First-principles data

compound & space group & case & functional & remark & result \\
\hline
K$_2$NaBiCl$_6$ & P2$_1$/c, #14 & - & r2SCAN+rVV10 & - & E$_{form}$ -1.88 eV per atom \\
Fe$_5$Ni$_4$Si$_3$ & Imm2, #44 & Imm2 order with 67% unlike pairs & r2SCAN meta-GGA & doubtful: it includes the strain energy of another functional's geometry & E$_{form}$ -0.31 eV per atom \\
C$_4$H$_9$NO$_2$Te & P$\bar{1}$, #2 & - & evGW@r2SCAN & - & calculated energy band gap 5.67 eV \\
ZnAu2F8 & C2/m & - & r2SCAN+rVV10 & - & E$_{hull}$ 19 meV per atom; E$_{coh}$ 3.07 eV per atom; volumetric mass density 6.87 g/cm³; formation energy with SOC -1.595 eV per atom \\
Pd2TlIn2 & P-3m1 & - & r2SCAN meta-GGA & - & total magnetic moment per atom 0.00 Bohr magnetons per atom \\
DyNi4As2 & P42/mnm & - & r2SCAN meta-GGA & - & average volume per atom 13.8 Å³/atom \\
MoRuIrO6 & P-3m1 & at 2 GPa & r2SCAN meta-GGA & - & density of states N(E) averaged over approximately E$_F$ ± 0.4 eV 0.263 states/eV per atom; spin polarization ratio near the Fermi energy -7.13 %; maximum atom-resolved spin moment 1.777 Bohr magnetons \\
BaCuBi$_2$ & P4/nmm, #129 & - & r2SCAN+rVV10 & - & average imaginary part of the interband relative permittivity (800–2500 nm) 10 \\
diindium pentatelluride (In$_2$Te$_5$) & I4/m, #87 & - & r2SCAN + SOC & The undoped crystal's own electrons and holes change the coefficient by 10 μV/K or more up to 10¹⁸ per cm³ at 900 K, and the second set's often at heavier doping and lower temperature too. Those values hang on the gap, and on giving electrons and holes the same relaxation time. r2SCAN usually makes a gap too narrow. HSE06 gives these bands a gap of 1.45 eV & Seebeck coefficient S of the undoped material at 600 K -290 μV K⁻¹; Seebeck coefficient S of the undoped material at 900 K -247 μV K⁻¹ \\
Ag$_5$Hg$_4$P$_8$Cl$_5$ & C2/m, #12 & - & r2SCAN meta-GGA & - & mean Bader atomic volume of silver 21.4 Å3; mean Bader atomic volume of mercury 24.4 Å3; mean Bader atomic volume of phosphorus 18.7 Å3; mean Bader atomic volume of chlorine 26.8 Å3 \\
Mn2Ga2Sn & C2/m & - & r2SCAN meta-GGA & metallic, and in good metals electrons carry most of the heat & Pugh's ductility index (B/G) 2.01; longitudinal acoustic velocity 3.93 km/s; shear wave velocity 2.15 km/s; Debye velocity 2.39 km/s; Debye characteristic temperature 273 K; minimal lattice thermal conductivity (k$_{min}$) 0.67 W/mK \\
Na$_2$ZnAlF$_7$ & Imma, #74 & hole-type charge carriers & HSE06 + SOC & - & thermopower S with 1e+18 carriers/cm³ at 900 K 764 μV K⁻¹; thermopower S with 1e+19 carriers/cm³ at 900 K 566 μV K⁻¹; thermopower S with 1e+20 carriers/cm³ at 900 K 368 μV K⁻¹; thermopower S with 1e+21 carriers/cm³ at 900 K 168 μV K⁻¹ \\
YBi(AsO$_4$)$_2$ & I$\bar{4}$m2, #119 & n-type carriers & r2SCAN + SOC & - & thermopower S with 1e+18 carriers/cm³ at 900 K -676 μV K⁻¹; thermopower S with 1e+19 carriers/cm³ at 900 K -478 μV K⁻¹; thermopower S with 1e+20 carriers/cm³ at 900 K -283 μV K⁻¹; thermopower S with 1e+21 carriers/cm³ at 900 K -112 μV K⁻¹ \\
tavorite lithium manganese hydroxyphosphate & - & - & r2SCAN+U shifted to the HSE06 gap & - & calculated absorption onset relative to the band gap 0.52 eV; direct absorption onset at α = 10 μm⁻¹ 3.90 eV; direct-transition absorption coefficient α(589 nm) 0.00 per μm; maximum theoretical PV efficiency for a 0.5-micrometer-thick absorber (direct absorption only) 4.2 % \\
Cs$_3$AgHg$_2$Cl$_8$ & P$\bar{3}$m1, #164 & - & r2SCAN+rVV10 & - & E$_{hull}$ 32 meV per atom; E$_{coh}$ 2.72 eV per atom; volumetric mass density 4.40 g/cm³; formation energy with SOC -1.474 eV per atom \\
K2Pt(NO2)4Cl2 & P21/c & - & r2SCAN + SOC & - & spin splitting of the valence band 0.00 meV; valence-band spin-splitting constant 0.00 eV Å; energy separation of the spin-split conduction bands 0.00 meV; spin-splitting strength α in the conduction band 0.00 eV Å \\
Ge$_{2}$Rh$_{2}$Tb & I4/mmm & - & r2SCAN meta-GGA & - & pressure coefficient of the highest-frequency mode 4.8 cm-1/GPa; mode Grüneisen parameter γ of the highest optical phonon 2.56; minimum Grüneisen coefficient of vibrational modes with wavenumbers of at least 50 cm-1 1.3; K$_0$ 145 GPa \\
calcite-type aluminum orthoborate & - & (10$\bar{1}$4) surface plane & r2SCAN meta-GGA & - & γ$_{surf}$ 1.06 J/m² \\
Ca$_6$As$_3$O$_2$ & I4/mmm, #139 & neutral As vacancy (8-fold site), 33-atom cell & DFT (PBEsol) & - & density of states N(E) averaged over approximately E$_F$ ± 0.4 eV 0.147 states/eV per atom \\
Fe2TiO5 & Cmc21 & - & r2SCAN+U & - & main component V$_{zz}$ of the EFG tensor at Ti 2.35 ×10²¹ V/m²; EFG asymmetry parameter η at the Ti site 0.10; modulus of the titanium nuclear quadrupole coupling e²Qq/h 14.0 MHz; highest NQR transition frequency for Ti 3.00 MHz \\
R3m Sb2TeSe2(0001) on R-3c AlF3(01-12) & - & - & r2SCAN+rVV10 & - & interface separation energy 0.20 J/m²; minimum distance across the interface d$_{min}$ 3.12 angstrom \\
ZrPtGe & F-43m & - & r2SCAN meta-GGA & - & effective longitudinal optical phonon frequency 26 meV \\
K$_3$Na$_2$InO$_4$ & P2$_1$/c, #14 & - & r2SCAN meta-GGA & - & average electron effective mass 0.42 m_e \\
Zn$_3$Ga$_2$Se$_6$ & R3, #146 & - & HSE06 hybrid DFT & - & electronic contribution to the dielectric constant 6.17; refractive index 2.48; birefringence magnitude 0.036; sub-bandgap reflectance 0.181; electronic part of the polarisability (α$_{el}$) 39.8 Å³ per formula unit \\
Y$_2$ScMg$_6$ & P6/mmm, #191 & - & r2SCAN meta-GGA & - & volumetric mass density 2.69 g/cm³ \\
CaCrSi & P4/nmm, #129 & double counting: fixed, bands: r2scan, kelvin: 600 & r2SCAN+DMFT at 600 K with a fixed double counting, paramagnetic & - & PM-state E$_{gap}$ (DMFT) 0.0 eV; largest equal-time local moment ⟨m_z²⟩^(1/2) from dynamical mean-field theory (DMFT) 3.41 Bohr magnetons \\
Rb$_4$U$_3$PuSe$_8$ & R$\bar{3}$m, #166 & - & r2SCAN+rVV10 & - & spin polarisation of the current 100 % \\
Sc6RhAs2 & P-62m & - & r2SCAN meta-GGA & - & saturation magnetisation μ_0M_s 0.24 T; P(E$_F$) 38 % \\
BeMgSi$_2$P$_4$ & I$\bar{4}$, #82 & - & DFT-LDA & doubtful: it includes the strain energy of another functional's geometry & E$_{form}$ -0.36 eV per atom \\
Li5Ag4CuSc6In4O20 & C2/m & - & r2SCAN meta-GGA & - & average volume per atom 12.2 Å³/atom \\
Cd$_2$HgS$_3$ & P3m1, #156 & neutral Cd vacancy (site 2 of 2), 24-atom cell, from the pure elements & DFT (PBEsol) & - & formation enthalpy 3.70 eV \\
C26H30Co2N16O6 & P-1 & - & r2SCAN+rVV10 & - & in-plane effective electron mass m*$_e$,∥ 14 m_e; m$_e$* (DOS) 11 m_e; effective DOS N$_c$ (T = 300 K) 8.8e+20 cm^-3; energy offset of the next same-spin conduction band 0.15 eV; exchange splitting between the conduction band minima of the two spin channels 0.00 eV; hole effective mass m$_h$* 19 m_e \\